First-principles data

## monoclinic Bi3(Se2O5)(SeO3)3F [No. 4], Sb replacing Se
r2SCAN, against HSE06's band edges results
acceptor ionization energy: 1.83 eV
ionization energy of the deepest defect level, measured from the nearer band edge: 1.83 eV

## tetragonal Cd2SnSiAs4 [No. 82], Ag replacing Cd
r2SCAN+rVV10, against HSE06's band edges results
acceptor ionization energy: 0.35 eV
ionization energy of the deepest defect level, measured from the nearer band edge: 0.35 eV
peak emission energy Eem of the defect: 0.49 eV
defect capture barrier Eb (classical): 0.84 eV